{"compound": "orthorhombic Li₂MgO₂", "space_group": "I2₁2₁2₁, orthorhombic", "method": "r2SCAN meta-GGA", "conventional cell volume (Z = 4) [Å³]": 198.4, "volume per atom [Å³]": 9.920}
{"compound": "rhombohedral TaBe₃", "space_group": "R-3m, rhombohedral", "method": "r2SCAN meta-GGA", "conventional cell volume (hexagonal axes) [Å³]": 373.7, "number of formula units Z": 9, "volume per atom [Å³]": 10.38}
{"compound": "Mg2Cd3Hg3Te8", "space_group": "P222", "method": "PET-OMAD-S+D3(BJ) (machine-learned potential)", "conventional cell volume [Å³]": 526.2, "number of formula units Z": 1}
{"compound": "hexagonal LiZn₂", "space_group": "P6₃/mmc, hexagonal", "method": "PET-OMat-S (machine-learned potential)", "conventional cell volume [Å³]": 191.5, "number of atoms in the cell": 12}
{"compound": "monoclinic Ag₂SiTe₃", "space_group": "Cc, monoclinic", "method": "HSE06 hybrid DFT", "conventional cell volume (Z = 4) [Å³]": 733.6}
{"compound": "HfZrIr4", "space_group": "F-43m", "method": "HSE12s", "conventional cell volume (24 atoms) [Å³]": 394.3}
{"compound": "CsSiPTe", "space_group": "I-4", "method": "r²SCAN+rVV10", "conventional cell volume (Z = 8) [Å³]": 1210}
{"compound": "tetragonal Ba₂CaCu₂ZnO₆", "space_group": "P4/mmm, tetragonal", "method": "r2SCAN meta-GGA", "conventional cell volume (Z = 1) [Å³]": 185.6}
{"compound": "B20 CoSi", "space_group": "P213", "method": "DFT (PBEsol)", "conventional cell volume (8 atoms) [Å³]": 84.32}
{"compound": "BaCaTi2O6", "space_group": "Amm2", "method": "SevenNet-0 (machine-learned potential)", "conventional cell volume [Å³]": 254.7, "number of atoms in the cell": 20}
{"compound": "monoclinic InGaN₂", "space_group": "Cm, monoclinic", "method": "PET-MAD-S 1.6 (machine-learned potential)", "conventional cell volume [Å³]": 213.9, "number of formula units Z": 4, "volume per atom [Å³]": 13.37}
{"compound": "rhombohedral ZnS", "space_group": "R3m, rhombohedral", "method": "r2SCAN meta-GGA", "conventional cell volume (hexagonal axes, 120 atoms) [Å³]": 2348, "volume per atom [Å³]": 19.57}
{"compound": "tetragonal CsRbS", "space_group": "P4/nmm, tetragonal", "method": "r2SCAN meta-GGA", "conventional cell volume (Z = 2) [Å³]": 234.3}
{"compound": "orthorhombic Au₂SnTe₂S", "space_group": "Cmc2₁, orthorhombic", "method": "r²SCAN+rVV10", "conventional cell volume [Å³]": 694.1, "number of atoms in the cell": 24}
{"compound": "monoclinic Si₈P₇N", "space_group": "Cm, monoclinic", "method": "DFT (PBEsol)", "conventional cell volume [Å³]": 601.3, "number of atoms in the cell": 32}
{"compound": "hexagonal ScAlO₃", "space_group": "P6₃cm, hexagonal", "method": "HSE06 hybrid DFT", "conventional cell volume [Å³]": 306.3, "number of formula units Z": 6}
{"compound": "monoclinic MgBiSbF₈", "space_group": "Cm, monoclinic", "method": "HSE06+D3(BJ)", "conventional cell volume [Å³]": 309.0, "number of formula units Z": 2, "volume per atom [Å³]": 14.05}
{"compound": "tetragonal LaSb", "space_group": "P4/mmm, tetragonal", "method": "DFT (PBEsol)", "conventional cell volume [Å³]": 59.42, "number of formula units Z": 1}
{"compound": "La3Nb8O24", "space_group": "C2/m", "method": "r2SCAN meta-GGA", "conventional cell volume [Å³]": 981.4, "number of formula units Z": 2}
{"compound": "tetragonal TiMo₂", "space_group": "I4/mmm, tetragonal", "method": "DFT (PBEsol)", "conventional cell volume [Å³]": 91.96, "number of formula units Z": 2}
{"compound": "Cd2Al", "space_group": "I4/mmm", "method": "DFT (PBE)", "conventional cell volume (Z = 2) [Å³]": 125.5, "volume per atom [Å³]": 20.91}
{"compound": "cubic Ag₃Sb", "space_group": "Pm-3m, cubic", "method": "DFT (PBE)", "conventional cell volume [Å³]": 79.00, "number of atoms in the cell": 4}
{"compound": "TiCrSi4", "space_group": "P2", "method": "r2SCAN meta-GGA", "conventional cell volume (18 atoms) [Å³]": 230.9}
{"compound": "rhombohedral NbSe₂", "space_group": "R-3m, rhombohedral", "method": "r²SCAN+D3(BJ)", "conventional cell volume (hexagonal axes) [Å³]": 200.8, "number of formula units Z": 3}
{"compound": "orthorhombic CaYRh₂Ga", "space_group": "Imm2, orthorhombic", "method": "r2SCAN meta-GGA", "conventional cell volume [Å³]": 200.8, "number of atoms in the cell": 10}
{"compound": "monoclinic Tl₂MnNpTe₄", "space_group": "P2/m, monoclinic", "method": "r²SCAN+rVV10", "conventional cell volume [Å³]": 259.1, "number of formula units Z": 1}
{"compound": "trigonal KCuIn₂O₄", "space_group": "P-3m1, trigonal", "method": "HSEsol", "conventional cell volume [Å³]": 109.4, "number of atoms in the cell": 8, "volume per atom [Å³]": 13.68}
{"compound": "cubic Mg₂C", "space_group": "Fm-3m, cubic", "method": "PBEsol+SOC", "conventional cell volume (12 atoms) [Å³]": 159.6}
{"compound": "rhombohedral BaThN₂", "space_group": "R-3m, rhombohedral", "method": "r²SCAN+rVV10", "conventional cell volume (hexagonal axes, Z = 3) [Å³]": 236.5}
{"compound": "monoclinic In₃Se₂S₂", "space_group": "C2/m, monoclinic", "method": "DFT (PBEsol)", "conventional cell volume (14 atoms) [Å³]": 345.5, "volume per atom [Å³]": 24.68}
{"compound": "cubic NbN", "method": "DFT (PBE)", "conventional cell volume [Å³]": 86.40, "number of formula units Z": 4}
{"compound": "InAl2As3", "space_group": "P3m1", "method": "PET-OMat-S (machine-learned potential)", "conventional cell volume (Z = 1) [Å³]": 152.7}